Simulation summary

## monoclinic Ag2K2TeSe4 [C2/m]
r2SCAN+rVV10 results
Ag 4d PDOS at EF (states/eV/Ag atom): 0.069
Te 5s PDOS at EF (states/eV/Te atom): 0.00
Te 5p PDOS at EF (states/eV/Te atom): 0.082
Se 4p PDOS at EF (states/eV/Se atom): 0.16

## orthorhombic Al3Au2NiZrSc2 [Amm2]
r²SCAN results
Sc 3d PDOS at EF (states/eV/Sc atom): 0.85
Zr 4d PDOS at EF (states/eV/Zr atom): 1.06
Ni 3d PDOS at EF (states/eV/Ni atom): 0.28
Au 5d PDOS at EF (states/eV/Au atom): 0.099
Al 3p PDOS at EF (states/eV/Al atom): 0.39

## Tb3MnB7 [Cmcm]
r²SCAN results
Tb 5d PDOS at EF (states/eV/Tb atom): 0.34
Mn 3d PDOS at EF (states/eV/Mn atom): 0.61
B 2p PDOS at EF (states/eV/B atom): 0.069

## orthorhombic ZnY [Cmcm]
r²SCAN results
Y 4d PDOS at EF (states/eV/Y atom): 1.23
Zn 3d PDOS at EF (states/eV/Zn atom): 0.013

## Mg4PdAg2 [R-3m]
r²SCAN results
Pd 4d PDOS at EF (states/eV/Pd atom): 0.11
Ag 4d PDOS at EF (states/eV/Ag atom): 0.022

## tetragonal Pt4Pd3W [I4/mmm]
r²SCAN results
W 5d PDOS at EF (states/eV/W atom): 0.86
Pd 4d PDOS at EF (states/eV/Pd atom): 0.59
Pt 5d PDOS at EF (states/eV/Pt atom): 0.45

## tetragonal Zn3AuY4 [P4/mmm]
r²SCAN results
Y 4d PDOS at EF (states/eV/Y atom): 1.13
Au 5d PDOS at EF (states/eV/Au atom): 0.063
Zn 3d PDOS at EF (states/eV/Zn atom): 0.020

## rhombohedral Sn4AuIr2 [R-3m]
r²SCAN results
Ir 5d PDOS at EF (states/eV/Ir atom): 0.39
Au 5d PDOS at EF (states/eV/Au atom): 0.094
Sn 5s PDOS at EF (states/eV/Sn atom): 0.065
Sn 5p PDOS at EF (states/eV/Sn atom): 0.30

## Au5InSb2 [P21/m]
r²SCAN results
Au 5d PDOS at EF (states/eV/Au atom): 0.084
In 5s PDOS at EF (states/eV/In atom): 0.11
In 5p PDOS at EF (states/eV/In atom): 0.25
Sb 5s PDOS at EF (states/eV/Sb atom): 0.038
Sb 5p PDOS at EF (states/eV/Sb atom): 0.45

## monoclinic La6Sb2Te3S [C2/m]
r2SCAN+rVV10 results
La 5d PDOS at EF (states/eV/La atom): 0.53
La 4f PDOS at EF (states/eV/La atom): 0.11
Sb 5s PDOS at EF (states/eV/Sb atom): 0.002
Sb 5p PDOS at EF (states/eV/Sb atom): 0.056
Te 5s PDOS at EF (states/eV/Te atom): 0.002
Te 5p PDOS at EF (states/eV/Te atom): 0.053

## monoclinic Rh2Nb6Ti [C2/m]
r²SCAN results
Ti 3d PDOS at EF (states/eV/Ti atom): 0.74
Nb 4d PDOS at EF (states/eV/Nb atom): 0.54
Rh 4d PDOS at EF (states/eV/Rh atom): 0.36

## orthorhombic Al3ZrSc2 [Imma]
r²SCAN results
Sc 3d PDOS at EF (states/eV/Sc atom): 0.90
Zr 4d PDOS at EF (states/eV/Zr atom): 0.94
Al 3p PDOS at EF (states/eV/Al atom): 0.25

## orthorhombic AgCa5 [Pnma]
r²SCAN results
Ca 3d PDOS at EF (states/eV/Ca atom): 0.73
Ag 4d PDOS at EF (states/eV/Ag atom): 0.023

## tetragonal Cu4Sc [I4/m]
r²SCAN results
Sc 3d PDOS at EF (states/eV/Sc atom): 0.64
Cu 3d PDOS at EF (states/eV/Cu atom): 0.064

## monoclinic Y4Te2SeS [P2/m]
r2SCAN+rVV10 results
Y 4d PDOS at EF (states/eV/Y atom): 0.53
Te 5s PDOS at EF (states/eV/Te atom): 0.004
Te 5p PDOS at EF (states/eV/Te atom): 0.057
Se 4p PDOS at EF (states/eV/Se atom): 0.030
S 3p PDOS at EF (states/eV/S atom): 0.025

## tetragonal AlNi4La2P3 [P-4m2]
r²SCAN results
La 5d PDOS at EF (states/eV/La atom): 0.46
La 4f PDOS at EF (states/eV/La atom): 0.086
Ni 3d PDOS at EF (states/eV/Ni atom): 0.50
Al 3p PDOS at EF (states/eV/Al atom): 0.29
P 3p PDOS at EF (states/eV/P atom): 0.27